Simulation summary

## cubic HfSe2 (#205)
LDA results
cell volume: 270.7 Å³
number of formula units Z: 4
volume per atom: 22.56 Å³

## monoclinic Na2O6IBr (#8)
MACE-MPA-0 (machine-learned potential) results
unit cell volume: 446.5 Å³
number of formula units Z: 2
volume per atom: 22.32 Å³